DFT results

BaCaAg in P21/c, (001) surface, ending in Ca over Ba by r2SCAN meta-GGA → surface relaxation Δz of the outer Ca atoms (relative to the slab center, outward positive) -0.18 angstrom
C5H10CuO6 in P2_1, (100) surface, top layer H (out of CuH2), then O (out of CO), H (out of HO), O (out of HO), HO, C (out of CO), O, H, CuH (out of CuH2) and H by r²SCAN+rVV10 → surface relaxation Δz of the outer H atoms (relative to the slab center, outward positive) -0.79 angstrom
Sr2Cu(BO3)2 in P21/c, (21-1) surface, ending in O (out of BO2) over O (out of BO), B (out of BO), BO (out of BO2) and Sr2O2 by r2SCAN meta-GGA → surface relaxation Δz of the outer O atoms (relative to the slab center, outward positive) -1.33 angstrom
BaSr2V2O8 in R-3m, (10-11) surface, ending in half a plane of Ba over Sr by r2SCAN meta-GGA → surface relaxation Δz of the outer Ba atoms (relative to the slab center, outward positive) -0.40 angstrom